## alpha-BeO
DFT (r2SCAN) results
hydrostatic piezoelectric coefficient: 0.1 pC/N
least principal strain coefficient in a field along the polar axis: -0.4 pC/N
largest piezoelectric shear coefficient: 0.8 pC/N
largest coupling of a shear thickness vibration: 0.2 %